First-principles data

r²SCAN+rVV10 predicts that Cd$_{4}$CsSb$_{3}$ in P4/mmm has a net magnetic moment of 0.00 μB per formula unit. DFT (r2SCAN) predicts that WB4 in P63/mmc has a net magnetic moment of 0.00 μB per formula unit. DFT (r2SCAN) predicts that NiZr$_{2}$Si$_{4}$SbTe in P4mm has a net magnetic moment of 0.00 μB per formula unit. r²SCAN+rVV10 predicts that NpNaCs$_{2}$Cl$_{6}$ in Fm$\bar{3}$m (remark: the magnetic order is undecided) has a net magnetic moment of 4.0 μB per formula unit. DFT (r2SCAN) predicts that Ga$_{8}$Ag$_{3}$Er$_{3}$ in Immm (remark: 4f moments left out) has a net magnetic moment of 0.00 μB per formula unit. WC gives LuMn₂Sb₂ in No. 164 a net magnetic moment of 0.00 μB per formula unit. r²SCAN+rVV10 gives SnHgRb$_{2}$Te$_{4}$ in I$\bar{4}$2m a net magnetic moment of 0.00 μB per formula unit. DFT (r2SCAN) gives AlMn$_{4}$B$_{5}$ in Cmcm a net magnetic moment of 0.00 μB per formula unit. DFT-PBE predicts that Ni$_{2}$PdPt in P4mm (remark: another spin order may be lower) has a net magnetic moment of 1.95 μB per formula unit. PBEsol+SOC predicts that CrMgTeO$_{6}$ in P312 (remark: doubtful) has a net magnetic moment of 0.00 μB per formula unit. DFT (r2SCAN) predicts that Ru$_{6}$CrSc$_{5}$ in Immm has a net magnetic moment of 1.39 μB per formula unit. DFT (r2SCAN) predicts that VNbTa in Fmm2 has a net magnetic moment of 0.00 μB per formula unit. r²SCAN+rVV10 gives Cr$_{3}$ScAs$_{3}$ in C2/m a net magnetic moment of 0.00 μB per formula unit. r²SCAN+rVV10 gives NaZn(CO3)(OH) in Pc a net magnetic moment of 0.00 μB per formula unit. r²SCAN+U gives GdFeO₃ (gadolinium ferrite) in Pnma (remark: the magnetic order is undecided) a net magnetic moment of 0.00 μB per formula unit. vdW-DF2 gives Ni$_{2}$PdCo$_{3}$ in P$\bar{6}$m2 (remark: another spin order may be lower) a net magnetic moment of 6.56 μB per formula unit. hybrid DFT (HSE06) predicts that NbCsN$_{2}$ in I$\bar{4}$2d has a net magnetic moment of 0.00 μB per formula unit. r²SCAN+rVV10 gives Ba3Rh4Sb4 in Immm a net magnetic moment of 0.46 μB per formula unit. DFT-PBE predicts that BaY2In3 in P4/mmm has a net magnetic moment of 0.00 μB per formula unit. PBE0 gives Bi$_{2}$GdO$_{4}$Cl in P4/mmm (remark: other calculations of this phase find no net moment) a net magnetic moment of 7.00 μB per formula unit. DFT (LDA) gives VMn3O8 in R-3m (remark: another spin order may be lower) a net magnetic moment of 9.49 μB per formula unit. DFT (LDA) gives V4Co3Os in Im-3m (remark: another spin order may be lower) a net magnetic moment of 5.71 μB per formula unit. DFT (r2SCAN) gives Nb$_{5}$K$_{2}$O$_{9}$ in P4/mmm a net magnetic moment of 0.00 μB per formula unit. DFT (r2SCAN) predicts that IrB$_{3}$ in P6$_{3}$/mmc has a net magnetic moment of 0.00 μB per formula unit. DFT (r2SCAN) gives AlGa$_{2}$InO$_{6}$ in P2/m a net magnetic moment of 0.00 μB per formula unit. optB86b-vdW predicts that TaI$_{3}$Br$_{2}$ in P6$_{3}$/mmc has a net magnetic moment of 0.00 μB per formula unit. r²SCAN+rVV10 predicts that Pt$_{5}$Ge in P$\bar{3}$m1 has a net magnetic moment of 0.00 μB per formula unit. DFT (r2SCAN) predicts that Cs8Ag2HgO in P-1 has a net magnetic moment of 0.00 μB per formula unit. DFT (r2SCAN) predicts that Ge-fresnoite (TiBa$_{2}$Ge$_{2}$O$_{8}$) in P4bm has a net magnetic moment of 0.00 μB per formula unit. DFT-PBE predicts that PbPdY$_{2}$ in Fm$\bar{3}$m has a net magnetic moment of 0.00 μB per formula unit. r²SCAN+U predicts that Mn$_{2}$SiO$_{5}$ in C2/c has a net magnetic moment of 0.00 μB per formula unit. DFT (r2SCAN) gives Ag5Au4Al in P4/m a net magnetic moment of 0.00 μB per formula unit.